RuInO4 (space group #14) was studied in DFT (PBEsol) (remark: doubtful), where its volume of the unit cell (Z = 2) equals 138.8 Å³.
Within r2SCAN meta-GGA, YPdZn (space group Pnma) is found to have a volume of the unit cell of 232.8 Å³, a number of atoms in the cell of 12 and a volume per atom of 19.40 Å³.
L12 Mn3Ge was studied in HSE06 hybrid DFT (remark: doubtful), where its volume of the unit cell equals 66.98 Å³ and its number of atoms in the cell equals 4.
Within N12, Cs2PtF4Br2 (space group #139) is found to have a volume of the unit cell (18 atoms) of 451.3 Å³.
Mo4Mn5CrFe2 (space group #12) was studied in DFT-LDA, where its volume of the unit cell equals 280.6 Å³, its number of atoms in the cell equals 24 and its volume per atom equals 11.69 Å³.
rock-salt SrO (space group Fm-3m) was studied in DFT (PBEsol), where its volume of the unit cell equals 135.3 Å³ and its number of formula units Z equals 4.
Pt4SeS3 (space group I-42m) was studied in r2SCAN meta-GGA, where its volume of the unit cell equals 310.4 Å³ and its number of formula units Z equals 2.
Within Stillinger-Weber (force field), Cd2SSe (space group #156) is found to have a volume of the unit cell of 209.8 Å³ and a number of formula units Z of 2.
Within r2SCAN meta-GGA, SrYNi (space group #63) is found to have a volume of the unit cell of 365.9 Å³ and a number of formula units Z of 4.
Within HSE06 hybrid DFT, LuBiO3 (space group Pnma) is found to have a volume of the unit cell (Z = 4) of 289.3 Å³ and a volume per atom of 14.46 Å³.
Within DFT (PBEsol), MgPb2Zn2S5 (space group R3m) is found to have a volume of the unit cell (hexagonal axes) of 593.6 Å³ and a number of atoms in the cell of 30.
RhGe4 (space group #152) was studied in DFT (PBEsol), where its volume of the unit cell (15 atoms) equals 257.6 Å³.
Ga7P5As2 (space group #160) was studied in DFT (PBE), where its volume of the unit cell (hexagonal axes, Z = 3) equals 908.5 Å³ and its volume per atom equals 21.63 Å³.
Within r2SCAN meta-GGA, HfZrB2 (space group Amm2) is found to have a volume of the unit cell of 105.9 Å³ and a number of formula units Z of 2.
NaCdSb (space group #129) was studied in DFT-LDA, where its volume of the unit cell equals 152.4 Å³ and its number of atoms in the cell equals 6.
CdSb2S4 (space group #12) was studied in r²SCAN+D3(BJ), where its volume of the unit cell (28 atoms) equals 685.6 Å³.